First-principles data

formula  space group  functional  result
α-PbO2-type GeO2  Pbcn  r2SCAN meta-GGA  volume of the unit cell (12 atoms) 109.5 Å³; volume per atom 9.126 Å³
monoclinic B2O3  C2  r2SCAN meta-GGA  volume of the unit cell 833.6 Å³; number of atoms in the cell 40